Computed values

crystal  symmetry  functional  result
rubidium cobalt chloride (Rb2CoCl5)  P2/m  HSE06  sizes of the largest moments within atomic spheres (Co) 2.06 μB
zinc indium chromium oxide (ZnIn2CrO6)  P1  HSE06  sizes of the largest moments within atomic spheres (Cr) 1.69 μB